Formula; Space group; Case; Theory; Remark; Result
monolayer WSSe (S side down) on Pt3Sn(111); -; -; r²SCAN+rVV10; -; "energy per unit area to separate the interface into unrelaxed slabs 0.805 J/m2; vertical distance between the monolayer and the surface 2.65 angstrom; contact work function 5.23 eV; vacuum level (VL) shift due to the added sheet -1.05 eV"
Mn2Si3O8; P-4; -; r²SCAN+U; -; cell volume per atom 13.7 Å^3/atom
BaBi2Al2O7; R32, No. 155; -; r2SCAN meta-GGA; -; "elastic tensor component C11 105 GPa; elastic tensor component C12 58.2 GPa; elastic tensor component C13 29.0 GPa; elastic tensor component C33 82.6 GPa; elastic tensor component C44 14.9 GPa; elastic tensor component C14 3.5 GPa"
Mn2CoGe; F-43m, No. 216; uniaxial [001] strain of +1.5%; GGA-PBEsol; doubtful; cell volume per atom 11.3 Å^3/atom
Mn3Mo; Immm; -; r2SCAN meta-GGA; doubtful; cell volume per atom 14.4 Å^3/atom
BaCuP; P63/mmc; -; r2SCAN meta-GGA; -; "G 40.6 GPa; Young's modulus of elasticity 100 GPa; Poisson's ratio ν 0.24; ρ_calc 5.50 g cm⁻³; bulk modulus of elasticity 63.5 GPa; universal anisotropy index A^U 0.07"
V2Te2O9; P21/c, No. 14; Cl_O, atomic position 4e: 0.19, 0.64, 0.95; r²SCAN with HSE06 band edges; -; "0–0 transition energy for hole capture starting from charge state 0 2.14 eV; dFC (hole capture, initial charge state 0) 0.66 eV; avg. phonon energy (h⁺ capture at q = 0) 69 meV; lower limit of the Huang-Rhys parameter for hole capture at q = 0 9.6; classical barrier height Eb for nonradiative h⁺ capture at q = 0 0.83 eV; free-to-bound emission peak (radiative hole capture, initial q = 0) 1.48 eV"
Sr2AgAl; Fm-3m, No. 225; -; MACE-MPA-0 (machine-learned potential); -; "G_VRH 17.60 GPa; VRH Young's modulus 43.16 GPa; second-order elastic constant C11 41.36 GPa; second-order elastic constant C12 18.77 GPa; second-order elastic constant C44 23.68 GPa; Hill-averaged Poisson ratio 0.227"
Ag3ZnGa3; P63/m, No. 176; -; r2SCAN meta-GGA; -; maximum ρλ over the transport axes 17.3 ×10⁻¹⁶ Ω m²
ZnCrAsO6; P42nm; -; HSE06 hybrid DFT; -; "largest unsigned sphere-projected magnetic moment among chromium sites 1.11 μ_B; largest unsigned sphere-projected magnetic moment among oxygen sites 0.10 μ_B"
RhIr2Zn; C2/m, No. 12; -; r2SCAN meta-GGA; -; "PDOS(EF) of rhodium 4d orbitals per eV per atom of Rh 1.10; PDOS(EF) of iridium 5d orbitals per eV per atom of Ir 1.11; PDOS(EF) of zinc 3d orbitals per eV per atom of Zn 0.030"
Ca2GaF7; Pnma, No. 62; -; r2SCAN meta-GGA; -; valence-band separation Ev1 − Ev2 0.00 eV
Ag10PtAu; Fmmm, No. 69; (100)-plane biaxial strain: +3%, cell clamped out of plane; r2SCAN meta-GGA; -; "DOS near EF (about ±0.4 eV) 0.275 states/eV per atom; E_strain 21.98 meV per atom; mean in-plane stress σ∥ (positive = tensile) 6.311 GPa"
Pd6AgAu3Sb2; Cm; -; PET-MAD-S 1.6 (machine-learned potential); -; lowest ω_opt(Γ) (< 0 if imaginary) 42.24 cm^-1
V6GeSi; Pm-3, No. 200; -; r2SCAN meta-GGA; -; "magnetization 0.15 T; spin polarization ratio at the Fermi level -43 %"
orthorhombic SiS2; Ibam, No. 72; evaluated at temperature T = 300 K; r²SCAN+rVV10; -; "phonon frequency at 50% of cumulative κ_lat (grain size 100 nm) 146 cm^-1; phonon frequency at 90% of cumulative κ_lat (grain size 100 nm) 339 cm^-1"
MnTiF6·6H2O; R-3, No. 148; -; r²SCAN+U+rVV10 shifted to the HSE06 gap; -; "zero-frequency electronic refractive index 1.46; high-frequency dielectric constant 2.14; refractive index n (λ = 589 nm) 1.48; zero-frequency electronic birefringence Δn(0) 0.013; 589 nm birefringence 0.012; Abbe number 39"
LaMg2Sn; P4/mmm, No. 123; -; r2SCAN meta-GGA; -; "main component Vzz of the EFG tensor at La 4.71 ×10²¹ V/m²; La quadrupolar asymmetry parameter ηQ 0.00; modulus of the lanthanum nuclear quadrupole coupling e²Qq/h 23.4 MHz; highest La NQR frequency 5.02 MHz; main component Vzz of the EFG tensor at Mg -0.86 ×10²¹ V/m²; Mg quadrupolar asymmetry parameter ηQ 0.61"
Ba4MnPa3O12; Im-3m; -; r2SCAN meta-GGA; -; "Drude plasma energy ħΩ_p 0.60 eV; √⟨v_F²⟩ 0.51 ×10⁵ m/s; interconnect figure of merit ρλ 75.5 ×10⁻¹⁶ Ω m²; transport spin polarization 100 %"
Cs2GeP2; Ibam; -3.6% biaxial strain in the (100) plane, other dimensions held; PET-MAD-S 1.6 (machine-learned potential); -; "E_strain 19.23 meV per atom; mean in-plane stress σ∥ (positive = tensile) -2.691 GPa"
C8H12CdN6S4; P21/c, No. 14; -; r²SCAN+rVV10 shifted to the HSE06 gap; -; "direct absorption onset at α = 1 μm⁻¹ 4.93 eV; theoretical offset of the absorption onset above the band gap 0.07 eV; direct absorption onset at α = 10 μm⁻¹ 5.50 eV; α_dir(589 nm) 0.00 per μm; ideal solar conversion efficiency of a 0.5 micron thick PV cell without phonon-assisted absorption 0.0 %"
La4Cu4O4SeS3; P4mm, No. 99; -; HSE06 hybrid DFT; -; theoretical energy gap 2.85 eV
V8N; P42/mnm; (100) surface; r2SCAN meta-GGA; -; E_vac − EF 4.76 eV
YCo3Ni2; P6/mmm, No. 191; -; r2SCAN meta-GGA; -; "largest atom-resolved magnetic moment 1.87 μ_B; magnetization 0.82 T; Fermi-level spin polarization magnitude 68 %; energetic preference for ferromagnetism over the lowest-lying alternative ordering 26 meV per magnetic atom"
In3GaAs2Sb2; Pmm2, No. 25; uniaxial [010] strain of +0.5%; r2SCAN meta-GGA; -; cell volume per atom 30.3 Å^3/atom
RbTb2CuS4; Cmcm, No. 63; -; r2SCAN meta-GGA; -; "electron effective mass along a 0.31 m_0; electron effective mass along b 0.98 m_0; me* along c 2.2 m_0"
Ba2In7Si; P-4m2, No. 115; -; r2SCAN meta-GGA; -; "ε2 at 0.5 eV excluding the intraband (Drude) term 43; ε2 at 0.75 eV excluding the intraband (Drude) term 35; ε2 at 1 eV excluding the intraband (Drude) term 28; ε2 at 1.25 eV excluding the intraband (Drude) term 29; ε2 at 1.5 eV excluding the intraband (Drude) term 27; ε2 at 2 eV excluding the intraband (Drude) term 23"
Ir2In3; P-3m1, No. 164; -; r2SCAN meta-GGA; -; "R at λ = 450 nm 37 %; R at λ = 550 nm 47 %; R at λ = 633 nm 49 %; R at λ = 650 nm 51 %"
CsK2AuO2; Pnma, No. 62; -; r2SCAN meta-GGA; -; highest polar LO phonon frequency 612 cm^-1
Ag4BeF6; Cc, No. 9; -; r2SCAN meta-GGA; -; "hole effective mass at 18° from the normal to the ab plane 3.6 m_0; m*h,b 8.6 m_0; m* of holes at 18° from the a-axis 26 m_0"
Ca2Pt4GaSn3; P-4m2, No. 115; -; r2SCAN meta-GGA; -; enthalpy of formation -0.81 eV atom⁻¹
Cu2As4S3Cl2; P21/m; -; r²SCAN+rVV10; -; "main component Vzz of the EFG tensor at Cu 2.98 ×10²¹ V/m²; Cu quadrupolar asymmetry parameter ηQ 0.41; modulus of the copper nuclear quadrupole coupling e²Qq/h 15.9 MHz; highest Cu NQR frequency 8.15 MHz"